DFT results

formula  symmetry  system  method  remark  result
ScWN3  P21/m  Sc_{W} defect  DD-RSH-CAM  -  trap level Et − Ev (2+/3+) 0.77 eV; trap depth Ec − Et (2+/3+) 2.13 eV; trap level Et − Ev (+/2+) 1.52 eV; trap depth Ec − Et (+/2+) 1.38 eV; trap level Et − Ev (−/+) 1.91 eV; trap depth Ec − Et (−/+) 0.99 eV
Zr4PtGa  P4/mcc  -  DFT-PBEsol  without LO-TO splitting  highest phonon wavenumber at q = 0 (without LO–TO splitting) 233 cm-1
Si0.6Sr0.4O1.6 glass  -  -  a learned potential  -  ρ 3.284 g cm⁻³; atomic number density 66.353 atoms/nm³; mean coordination number (CN) of cations 5.149
MoNbAs3  C2/m  -  DFT (r2SCAN)  -  mean separation ⟨d⟩ between niobium and its 6 closest neighbors 2.613 Å